Calculated properties

Compound  Space group  Case  Functional  b* value  Chroma C*  Solar absorptivity of a planar surface [%]  Visible light transmittance of a film 10 nm thick [%]  Bandwidth of hyperbolic dispersion [eV]  Reflectance contrast between polarisations at 633 nm [points]
Ti4C3N  Pm-3m  wavelength: 633, thickness: 10  DFT (r2SCAN)  -6  6  52  34  0.00  0